First-principles data

When CeIrPtSi2 in P4/nmm is calculated with DFT (r2SCAN), the plasma frequency is 2.80 eV, the rms Fermi velocity is 3.55 ×10⁵ m/s, the resistivity times mean free path is 24.9 ×10⁻¹⁶ Ω m², the lowest plasma frequency is 1.77 eV, the highest plasma frequency is 3.19 eV and the resistivity times mean free path along best axis is 19.6 ×10⁻¹⁶ Ω m².
We ran DFT (r2SCAN) on Sc6TiS8 in Fm-3m and found that its plasma frequency is 2.63 eV, its rms Fermi velocity is 3.56 ×10⁵ m/s and its resistivity times mean free path is 29.3 ×10⁻¹⁶ Ω m².
We ran DFT (r2SCAN) on Ni2SnAs in Pmmn and found that its plasma frequency is 5.65 eV, its rms Fermi velocity is 5.26 ×10⁵ m/s, its resistivity times mean free path is 9.76 ×10⁻¹⁶ Ω m², its lowest plasma frequency is 5.10 eV, its highest plasma frequency is 6.32 eV and its resistivity times mean free path along best axis is 8.02 ×10⁻¹⁶ Ω m².
We ran DFT (r2SCAN) on Y4IrAg in F-43m and found that its plasma frequency is 1.29 eV, its rms Fermi velocity is 1.40 ×10⁵ m/s and its resistivity times mean free path is 46.2 ×10⁻¹⁶ Ω m².
We ran DFT (r2SCAN) on CaMgSi2 in Pnma and found that its plasma frequency is 2.40 eV, its rms Fermi velocity is 6.18 ×10⁵ m/s, its resistivity times mean free path is 57.8 ×10⁻¹⁶ Ω m², its lowest plasma frequency is 0.76 eV, its highest plasma frequency is 3.95 eV and its resistivity times mean free path along best axis is 22.5 ×10⁻¹⁶ Ω m².
When Mg3Pd4Pt3P2 in Cmmm is calculated with DFT (r2SCAN), the plasma frequency is 4.19 eV, the rms Fermi velocity is 6.41 ×10⁵ m/s, the resistivity times mean free path is 18.9 ×10⁻¹⁶ Ω m², the lowest plasma frequency is 3.93 eV, the highest plasma frequency is 4.37 eV and the resistivity times mean free path along best axis is 18.0 ×10⁻¹⁶ Ω m².
When Ti2NbCo3 in Imma is calculated with DFT (r2SCAN), the plasma frequency is 3.53 eV, the rms Fermi velocity is 3.54 ×10⁵ m/s, the resistivity times mean free path is 15.7 ×10⁻¹⁶ Ω m², the lowest plasma frequency is 3.33 eV, the highest plasma frequency is 3.64 eV and the resistivity times mean free path along best axis is 14.6 ×10⁻¹⁶ Ω m².
When CaCoGa6 in P4/mmm is calculated with DFT (r2SCAN), the plasma frequency is 5.17 eV, the rms Fermi velocity is 7.17 ×10⁵ m/s, the resistivity times mean free path is 13.8 ×10⁻¹⁶ Ω m², the lowest plasma frequency is 4.50 eV, the highest plasma frequency is 5.47 eV and the resistivity times mean free path along best axis is 12.2 ×10⁻¹⁶ Ω m².
We ran DFT (r2SCAN) on ScZrNi2 in Amm2 and found that its plasma frequency is 3.89 eV, its rms Fermi velocity is 3.97 ×10⁵ m/s, its resistivity times mean free path is 13.3 ×10⁻¹⁶ Ω m², its lowest plasma frequency is 3.32 eV, its highest plasma frequency is 4.24 eV and its resistivity times mean free path along best axis is 11.1 ×10⁻¹⁶ Ω m².
When Sc6Ni2Cu in Immm is calculated with DFT (r2SCAN), the plasma frequency is 1.53 eV, the rms Fermi velocity is 1.22 ×10⁵ m/s, the resistivity times mean free path is 29.4 ×10⁻¹⁶ Ω m², the lowest plasma frequency is 1.43 eV, the highest plasma frequency is 1.59 eV and the resistivity times mean free path along best axis is 26.9 ×10⁻¹⁶ Ω m².
When La5Ni2Ga in I4/mcm is calculated with DFT (r2SCAN), the plasma frequency is 1.99 eV, the rms Fermi velocity is 2.41 ×10⁵ m/s, the resistivity times mean free path is 33.2 ×10⁻¹⁶ Ω m², the lowest plasma frequency is 1.93 eV, the highest plasma frequency is 2.03 eV and the resistivity times mean free path along best axis is 32.1 ×10⁻¹⁶ Ω m².
When CuAlSi in F-43m is calculated with DFT (r2SCAN), the plasma frequency is 5.87 eV, the rms Fermi velocity is 9.60 ×10⁵ m/s and the resistivity times mean free path is 14.2 ×10⁻¹⁶ Ω m².